Simulation summary

With DFT-HSE06, we obtain for the V(Ga) defect in beta-Ga2O3 (C2/m, no. 12) (remark: v_Ga(+2) can rearrange into a lower defect; the host may rearrange around v_Ga(+2); v_Ga can rearrange into a lower defect; another spin is within 0.1 eV) a total magnetization for charge state q = +2 of 3 Bohr magnetons.